At the r²SCAN level, V<sub>2</sub>BiRb<sub>3</sub>O<sub>8</sub> [P-3m1, trigonal] shows a volume of the unit cell of 251.0 Å³ and a number of formula units Z of 1.
At the MACE-MPA-0 (machine-learned potential) level, V<sub>2</sub>Ta<sub>2</sub>CN<sub>3</sub> [P3m1, trigonal] shows a conventional cell volume (8 atoms) of 77.82 Å³.
According to MACE-MPA-0 (machine-learned potential), Pb2CGe [P3m1] has a volume of the unit cell of 199.7 Å³ and a number of formula units Z of 2.
According to GFN1-xTB (tight binding), Pt has a volume of the unit cell of 69.21 Å³ and a number of atoms in the cell of 4.
At the r²SCAN level, Mg<sub>4</sub>S<sub>5</sub>Cl<sub>6</sub> [P-1, triclinic] shows a unit cell volume (30 atoms) of 808.8 Å³.
According to r²SCAN, CaSr<sub>5</sub> [P4/mmm, tetragonal] has a unit cell volume (6 atoms) of 321.5 Å³ and a volume per atom of 53.59 Å³.
At the r²SCAN level, ScPd6Al [P4/mmm] shows a volume of the conventional unit cell of 120.8 Å³, a number of formula units Z of 1 and a volume per atom of 15.10 Å³.
According to GGA-PBEsol, LiHTa<sub>2</sub>O<sub>6</sub> [R3, rhombohedral] has a unit cell volume (hexagonal axes, Z = 3) of 328.4 Å³.
According to r2SCAN+rVV10, InCuSeS [I2<sub>1</sub>2<sub>1</sub>2<sub>1</sub>, orthorhombic] has a unit cell volume (Z = 4) of 360.2 Å³.
According to r2SCAN+rVV10, MgBa<sub>2</sub>Te<sub>3</sub> [Pnma, orthorhombic] has a volume of the unit cell (24 atoms) of 892.1 Å³.
According to HSE06, Rb<sub>2</sub>K<sub>4</sub>AsBi [Amm2, orthorhombic] has a unit cell volume (16 atoms) of 707.4 Å³.
At the r2SCAN+rVV10 level, Co5PdSe12 [C2/m] shows a volume of the unit cell of 669.6 Å³ and a number of formula units Z of 2.
According to HSE06, SrBa<sub>3</sub>Ge<sub>2</sub>O<sub>8</sub> [Amm2, orthorhombic] has a cell volume of 401.8 Å³ and a number of formula units Z of 2.
At the r²SCAN level, V<sub>2</sub>Mn<sub>3</sub>O<sub>8</sub> [Cmce, orthorhombic] shows a cell volume (Z = 4) of 605.3 Å³.
According to PBE0, downeyite (SeO<sub>2</sub>) has a unit cell volume of 374.4 Å³, a number of atoms in the cell of 24 and a volume per atom of 15.60 Å³.
At the r2SCAN+U level, K3Mg2Ti2F13 [I4/mmm] shows a conventional cell volume (40 atoms) of 506.8 Å³.
According to GGA-PBEsol, CsCl-type IrY has a unit-cell volume of 38.74 Å³, a number of formula units Z of 1 and a volume per atom of 19.37 Å³.
At the GGA-PBEsol level, MoBaO<sub>4</sub> [Cmcm, orthorhombic] shows a volume of the conventional unit cell (24 atoms) of 447.4 Å³.
At the PBE+D3(BJ) level, Al<sub>2</sub>SbBi [P4mm, tetragonal] shows a volume of the conventional unit cell of 106.4 Å³ and a number of formula units Z of 1.
At the r²SCAN level, Hf3MnRu4 [P4/mmm] shows a conventional cell volume (Z = 1) of 129.0 Å³ and a volume per atom of 16.13 Å³.
According to r2SCAN+D4, Cu<sub>2</sub>Li<sub>4</sub>S<sub>3</sub> [Fmmm, orthorhombic] has a volume of the conventional unit cell of 576.7 Å³ and a number of formula units Z of 4.
At the GGA-PBEsol level, Mo<sub>3</sub>V<sub>5</sub> [P4/mmm, tetragonal] shows a volume of the unit cell (8 atoms) of 110.0 Å³.
At the PET-OMAD-S (machine-learned potential) level, Sn<sub>4</sub>Si<sub>3</sub>C [Pm, monoclinic] shows a unit cell volume (8 atoms) of 171.0 Å³ and a volume per atom of 21.37 Å³.
At the r²SCAN level, Sn<sub>2</sub>Cu<sub>2</sub>Th [P4/nmm, tetragonal] shows a volume of the unit cell (10 atoms) of 207.8 Å³ and a volume per atom of 20.78 Å³.
According to r2SCAN+rVV10, Sn<sub>2</sub>SiSe<sub>4</sub> [Cm, monoclinic] has a conventional cell volume (Z = 2) of 412.7 Å³ and a volume per atom of 29.48 Å³.
At the HSE06+D3 level, Au<sub>2</sub>LaGe<sub>2</sub> [I4/mmm, tetragonal] shows a unit cell volume (10 atoms) of 198.5 Å³.
According to SevenNet-l3i5 (machine-learned potential), GaInPAs [P3m1, trigonal] has a unit cell volume of 101.0 Å³ and a number of atoms in the cell of 4.
According to r²SCAN, Rh<sub>5</sub>LaAs<sub>3</sub> [Cmcm, orthorhombic] has a conventional cell volume (36 atoms) of 620.6 Å³.
At the HSE06 level, Al<sub>2</sub>CuAgSe<sub>4</sub> [I-42m, tetragonal] shows a cell volume V (16 atoms) of 372.3 Å³ and a volume per atom of 23.27 Å³.
At the r²SCAN level, Ga<sub>2</sub>Co<sub>3</sub>CrV<sub>2</sub> [Pn-3m, cubic] shows a volume of the unit cell (16 atoms) of 190.7 Å³.
According to r2SCAN+U+rVV10, Mg4NiO4(OH)2 [P-3] has a cell volume (Z = 3) of 337.4 Å³ and a volume per atom of 8.650 Å³.
At the r2SCAN+D4 level, In<sub>4</sub>AsP<sub>3</sub> [Pm-3m, cubic] shows a unit-cell volume of 168.6 Å³ and a number of formula units Z of 1.